Simulation summary

formula  space group  theory  result
MgSn3Te4  Pm-3m  r2SCAN+rVV10  shear modulus 31 GPa; elastic modulus 77 GPa
hexagonal Li₈CoO₆  P6₃cm  r2SCAN+U  shear modulus 52.0 GPa; elastic modulus 128 GPa; Poisson ratio (ν) 0.23; ρ 2.51 g/cm3; bulk modulus 79.9 GPa; universal anisotropy factor AU 0.04
Y2Ge  P-62m  GGA-PBEsol  shear modulus 38 GPa; elastic modulus 96 GPa
monoclinic Na₄Mg₄Pb₃  C2/m  r2SCAN meta-GGA  shear modulus 20 GPa; elastic modulus 48 GPa
TaPt8  I4/mmm  r2SCAN meta-GGA  shear modulus 89 GPa; elastic modulus 240 GPa
hexagonal Ba₂PdAuBi₂  P6̄m2  r2SCAN+rVV10  shear modulus 22.1 GPa; elastic modulus 57.7 GPa; Poisson ratio (ν) 0.30; ρ 8.64 g/cm3; bulk modulus 45.7 GPa; universal anisotropy factor AU 0.46
hexagonal Ti₅As₃  P6₃/mcm  r2SCAN meta-GGA  shear modulus 46 GPa; elastic modulus 124 GPa
Cu2ZnSnTe2Se2  C2  r2SCAN+rVV10  shear modulus 25.1 GPa; elastic modulus 66.1 GPa; Poisson ratio (ν) 0.32; ρ 5.92 g/cm3; bulk modulus 60.4 GPa; universal anisotropy factor AU 0.87
rhombohedral Y₈P₃Se₄S  R3̄m  r2SCAN meta-GGA  shear modulus 55.8 GPa; elastic modulus 137 GPa; Poisson ratio (ν) 0.23; ρ 5.14 g/cm3; bulk modulus 85.4 GPa; universal anisotropy factor AU 0.75
orthorhombic Y₂CoPdGe₄  Amm2  r2SCAN meta-GGA  shear modulus 40.0 GPa; elastic modulus 107 GPa; Poisson ratio (ν) 0.34; ρ 7.12 g/cm3; bulk modulus 110 GPa; universal anisotropy factor AU 0.21
orthorhombic Mo₃Cr₃Ge₂  Pmm2  r2SCAN meta-GGA  shear modulus 109 GPa; elastic modulus 267 GPa; Poisson ratio (ν) 0.23; ρ 8.69 g/cm3; bulk modulus 165 GPa; universal anisotropy factor AU 0.12
HfInB  P-6m2  r2SCAN meta-GGA  shear modulus 65.2 GPa; elastic modulus 167 GPa
tetragonal Zr₂TiPd₄Sb₄  I4̄2m  r2SCAN meta-GGA  shear modulus 44.6 GPa; elastic modulus 118 GPa; Poisson ratio (ν) 0.33; ρ 7.73 g/cm3; bulk modulus 113 GPa; universal anisotropy factor AU 0.19
TmPdIn  P-62m  r2SCAN meta-GGA  shear modulus 32.2 GPa; elastic modulus 87.4 GPa; Poisson ratio (ν) 0.36; ρ 10.3 g/cm3; bulk modulus 99.4 GPa; universal anisotropy factor AU 0.67
hexagonal Rb₂ThIrO₆  P6₃mc  r2SCAN meta-GGA  shear modulus 28 GPa; elastic modulus 74 GPa
cubic SrPtSi  P2₁3  r2SCAN meta-GGA  shear modulus 29.9 GPa; elastic modulus 80.6 GPa; Poisson ratio (ν) 0.35; ρ 7.48 g/cm3; bulk modulus 87.5 GPa; universal anisotropy factor AU 0.45
rhombohedral CoCu  R3̄m  r2SCAN meta-GGA  shear modulus 75 GPa; elastic modulus 198 GPa
L21 GdAg₂In  -  r2SCAN meta-GGA  shear modulus 26.2 GPa; elastic modulus 71.0 GPa; Poisson ratio (ν) 0.36; ρ 9.47 g/cm3; bulk modulus 82.8 GPa; universal anisotropy factor AU 1.6
trigonal Ti₃Ta₂N₄  P3̄m1  r2SCAN meta-GGA  shear modulus 153.9 GPa
Ni6Pd8In  Fmmm  r2SCAN meta-GGA  shear modulus 60 GPa; elastic modulus 163 GPa
monoclinic Ag₅F  Cm  r2SCAN meta-GGA  shear modulus 17.8 GPa; elastic modulus 50.0 GPa; Poisson ratio (ν) 0.41; ρ 9.41 g/cm3; bulk modulus 88.2 GPa; universal anisotropy factor AU 1.7
orthorhombic Sc₄Se₂S  Cmmm  r2SCAN meta-GGA  shear modulus 43.5 GPa; elastic modulus 110 GPa; Poisson ratio (ν) 0.26; ρ 4.14 g/cm3; bulk modulus 77.5 GPa; universal anisotropy factor AU 0.92
monoclinic Ba₂Ni₄CuSi₄  C2/m  r2SCAN meta-GGA  shear modulus 34.4 GPa; elastic modulus 89.4 GPa; Poisson ratio (ν) 0.30; ρ 5.60 g/cm3; bulk modulus 73.7 GPa; universal anisotropy factor AU 1.8
YSc2Ni  Pnma  r2SCAN meta-GGA  shear modulus 25.8 GPa; elastic modulus 68.3 GPa; Poisson ratio (ν) 0.32; ρ 4.37 g/cm3; bulk modulus 63.3 GPa; universal anisotropy factor AU 0.16